## ZnO3H4 in P1
a learned potential, harmonic, at constant volume, without any electrons' part, on a structure that the potential relaxed and DFT didn't results
constant-volume heat capacity CV at 298 K (MLIP, harmonic approximation): 105.6 J/(mol K)

## orthorhombic ZnF₂ in Pbcn, orthorhombic
first-order quasi-harmonic phonons in HSE06 (with r2SCAN's k-mesh correction) results
αL (directional avg., 300 K, HSE06): 11.6 ppm/K
HSE06 average coefficient of linear thermal expansion between 300 and 1000 K: 13.2 ppm/K
average Grüneisen parameter at 300 K (HSE06): 1.08
thermal pressure coefficient γV at 300 K calculated with HSE06: 3.36 MPa/K
HSE06 bulk modulus (Reuss average) at 300 K: 92.7 GPa
isobaric molar heat capacity at 300 K using the HSE06 hybrid functional: 66.3 J/(mol K)
experiment: ZnF2 (P42/mnm): linear thermal expansion coefficient 9.8 10⁻⁶/K, Grüneisen parameter 0.97, bulk modulus 105.2 GPa (adiabatic); ZnF2 (α): heat capacity 65.6 J/(mol K) (298.15 K)

## trigonal La₃P₂Te in P-3m1, trigonal
r2SCAN+rVV10 results
E_above_hull: 0.0 meV/atom
cohesive energy: 5.61 eV per atom
DOS at the Fermi level: 0.26 per eV per atom
Sommerfeld constant without mass enhancement: 3.72 mJ/(mol K²)
ρ: 5.68 g/cm^3
ΔEf with SOC: -1.900 eV per atom

## cubic ordered Hg₀.₁₂₅Cd₀.₈₇₅Te in F-43m, cubic
r2SCAN+rVV10 results
vib. entropy (50 K): 22.8 J/(mol K)
vib. entropy (100 K): 46.8 J/(mol K)
vib. entropy (200 K): 77.8 J/(mol K)
vib. entropy (298 K): 97.0 J/(mol K)
vib. entropy (600 K): 131.4 J/(mol K)
vib. entropy (1000 K): 156.8 J/(mol K)